First-principles data

1. Au3Ga (space group Pm-3m): PBEsol unit cell volume (4 atoms) 66.89 Å³
2. Pt5Pd (space group P4/mmm): HSE06 unit cell volume (6 atoms) 90.40 Å³
3. CaF2 (space group Pmc2_1): r2SCAN unit cell volume (6 atoms) 85.04 Å³
4. TiO2 (space group C2/m): r2SCAN unit cell volume 613.4 Å³, number of formula units Z 16
5. MgPd2Sb (space group Immm): GAM unit cell volume 140.8 Å³, number of atoms in the cell 8
6. PtOS (space group P4/nmm): r²SCAN+D3(BJ)-ATM+SOC unit cell volume 75.87 Å³, number of formula units Z 2
7. PbCoCu2O4 (space group P4/mmm): PBEsol unit cell volume 105.5 Å³, number of formula units Z 1
8. Lu2TiO5 (space group C2/c): HSE06 unit cell volume 402.6 Å³, number of atoms in the cell 32